ScAgIn (P-62m); DFT-r2SCAN; reflection dip wavelength λ_dip: 480 nm; reflectivity at the dip: 44 %
CaLa3Cu4 (P4/mmm); DFT-r2SCAN; reflection dip wavelength λ_dip: 600 nm; reflectivity at the dip: 46 %